Simulation summary

Q: What does r2SCAN with HSE06 band edges give for Ga vacancy in Na8Ga2O7 [P21/c] (site 4e at 0.19 0.72 0.15, in the growth that favours it most) (remark: further charges may be stable)?
A: The energy of formation for net charge -3 with the electron chemical potential at the VBM is 10.51 eV.

Task: estimate the HSE06+SOC result for electron transport in monoclinic CsAg3Se2 [C2/m, monoclinic].
Answer: peak thermoelectric power factor per relaxation time at 300 K 1.9 ×10¹⁰ W/(m K² s) and peak thermoelectric power factor per relaxation time at 600 K 5.1 ×10¹⁰ W/(m K² s)

Q: What does HISS+SOC give for triclinic Pb4Sb6S13 [P1, triclinic]?
A: The theoretical direct band gap is 1.758 eV.

Q: What does r2SCAN+rVV10 give for monoclinic BaSnS2 [P21/c, monoclinic]?
A: The bulk modulus of elasticity is 31.2 GPa.

Q: What does r2SCAN meta-GGA give for the tetragonal ScZr2Ru3 (103) surface [P4/mmm, tetragonal] (terminated by ScZr2Ru3 over ScZr2Ru3)?
A: The outward relaxation of surface Zr atoms relative to the slab center is 0.00 Å, the outward relaxation of surface Ru atoms relative to the slab center is -0.16 Å and the outward relaxation of surface Sc atoms relative to the slab center is -0.06 Å.

Q: What does r2SCAN+SOC give for electron transport in orthorhombic HfSnS3 [Pnma, orthorhombic]?
A: The peak thermoelectric power factor per relaxation time at 300 K is 15 ×10¹⁰ W/(m K² s), the peak thermoelectric power factor per relaxation time at 600 K is 28 ×10¹⁰ W/(m K² s) and the peak thermoelectric power factor per relaxation time at 900 K is 39 ×10¹⁰ W/(m K² s).

Task: estimate the HSE06 hybrid DFT result for the monoclinic Sr2Ag2ZrS5 (010) surface [C2/m, monoclinic] (3.9 Å thick film).
Answer: VBM depth below vacuum 6.4 eV

Q: What does r2SCAN meta-GGA give for tetragonal Y2IrCu3Ge4 [P-4m2, tetragonal]?
A: The average QTAIM charge of Y is 1.74 e, the average QTAIM charge of Ir is -1.19 e, the average QTAIM charge of Cu is -0.31 e and the average QTAIM charge of Ge is -0.34 e.

Q: What does r2SCAN+rVV10 give for P63/mmc V2AlC(0001) on Fm-3m PbS(100), fit 3?
A: The shortest nearest-neighbour distance across the interface is 2.27 Å and the interfacial dipole shift is 0.610 eV.

Task: estimate the r2SCAN meta-GGA result for orthorhombic Y2RhSi3 [Fmmm, orthorhombic].
Answer: Y 4d orbital occupancy per atom 2.0, mean energy of the filled yttrium 4d states measured from the Fermi level -2.59 eV, Rh 4d orbital occupancy per atom 8.5, mean energy of the filled rhodium 4d states measured from the Fermi level -2.66 eV, Si 3p orbital occupancy per atom 3.0 and mean energy of the filled silicon 3p states measured from the Fermi level -3.36 eV

Task: estimate the r2SCAN shifted to the HSE06 gap result for triclinic SrAuF6 [P-1, triclinic].
Answer: long-wavelength index of refraction 1.86, electronic dielectric constant 3.46, optical constant n at 589 nm 2.02, Δn (long-wavelength limit) 0.295, Δn at 589 nm 0.584 and photon energy hν at the 1 per micron onset of direct absorption 2.61 eV

Q: What does r2SCAN+rVV10 with HSE06 band edges give for P vacancy in AgIn2PSe2 [I-4m2] (remark: further charges may be stable)?
A: The ε(+/-) − E_v is 0.75 eV and the E_c − ε(+/-) is 0.10 eV.

Task: estimate the r2SCAN+rVV10 result for Ba2ScInS5 [Cmc21].
Answer: modulus of rigidity 27.5 GPa, E-modulus 69.3 GPa, Poisson's coefficient ν 0.26, theoretical density 4.30 g cm⁻³, bulk modulus of elasticity 47.0 GPa and universal anisotropy index A^U 0.33

Q: What does r2SCAN+rVV10 give for TlAsO2 [Cc]?
A: The ΔH_f is -1.2 eV per atom.

Q: What does r2SCAN meta-GGA give for tetragonal ordered AuIn0.5Al1.5 [P-4m2, tetragonal]?
A: The imaginary part of the dielectric constant due to interband transitions at 3 eV is 24 and the imaginary part of the dielectric constant due to interband transitions at 5 eV is 5.5.

Task: estimate the DFT-LDA result for cubic K2NbRuO6 [Fm-3m, cubic] (remark: doubtful: it includes the strain energy of another functional's geometry).
Answer: ΔH_f -2.3 eV per atom